Task: estimate the PET-OMat-S (machine-learned potential) result for CuAgCd10 (space group P4/mmm) (superlattice with a 2 + 2 repeat).
Answer: formation energy from the elements 0.01 eV/atom

Q: What does HSE06 hybrid DFT give for CaVPt2Sn (space group I-4m2)?
A: The computed band gap is 0.00 eV.

Task: estimate the r2SCAN+U result for Mn2VO6 (space group P42/mnm) (temp. 600 K).
Answer: κ_lat 12 W/(m·K), isotopically pure κ_ph 12 W/(m·K), polycrystalline lattice thermal conductivity (100 nm grain size) 8.9 W/(m·K), phonon thermal diffusivity 3.0 mm²/s, volumetric specific heat at constant volume 3.97 MJ/(m³ K) and heat-capacity-weighted anharmonic linewidth-to-frequency ratio in percent 2.3

Task: estimate the r2SCAN + spin-orbit coupling result for BaVO3Cl (space group Pnma).
Answer: spin-splitting energy ΔE (VB) 0.00 meV, spin-splitting parameter α of the valence band 0.00 eV Å, conduction-band spin splitting 0.00 meV and CB spin-splitting coefficient α 0.00 eV Å

Task: estimate the r2SCAN+rVV10 result for thallium cadmium chloride (TlCdCl3) (space group Pnma).
Answer: rms vibrational amplitude of thallium along a single axis at T = 0 K 0.047 angstrom, rms vibrational amplitude of cadmium along a single axis at T = 0 K 0.046 angstrom and rms vibrational amplitude of chlorine along a single axis at T = 0 K 0.062 angstrom

Task: estimate the rev-vdW-DF2 result for a CaSc2Pt3(101) slab (space group P4/mmm) (t_film = 12.4 Å).
Answer: computed band gap 0.00 eV

Task: estimate the r2SCAN with HSE06 band edges result for the H_i defect in w-boron nitride (space group P63mc) (in the growth environment that most promotes this defect) (remark: further charges may be stable).
Answer: defect formation energy E^f for a mid-gap Fermi level 5.57 eV

Task: estimate the PET-MAD-S 1.6 (machine-learned potential) result for ordered Ga0.375Al0.625As (space group P3m1).
Answer: mean atomic volume 22.9 Å3/atom

Q: What does SCAN give for PbHgSe2 (space group Amm2)?
A: The density of states N(E) averaged over approximately E_F ± 0.2 eV is 0.319 states/eV per atom and the ⟨v_F⟩ is 4.115 10⁵ m/s.

Task: estimate the r2SCAN+rVV10 with HSE06 band edges result for C vacancy in C4H2Cl2N4O2 (space group C2/c) (site 8f at 0.11 0.43 0.12).
Answer: (+/0) donor level above the valence band 0.76 eV, (+/0) donor level below the conduction band 2.74 eV, (0/-) acceptor level above the valence band 3.26 eV, (0/-) acceptor level below the conduction band 0.24 eV, (-/2-) double acceptor level above the valence band 3.39 eV and (-/2-) double acceptor level below the conduction band 0.11 eV

Q: What does r2SCAN meta-GGA give for MgZnGa3 (space group P21/m)?
A: The minimum zinc–gallium bond distance d_min is 2.52 angstrom, the shortest Ga–Ga bond length is 2.53 angstrom and the minimum magnesium–zinc bond distance d_min is 2.93 angstrom.

Q: What does HSE06 hybrid DFT give for the F_O defect in kermesite (antimony oxysulfide) (Wyckoff position 2i (0.03, 0.4, 0.07)) (remark: further charges may be stable)?
A: The (+/0) donor level above the valence band is 1.94 eV and the (+/0) donor level below the conduction band is 0.01 eV.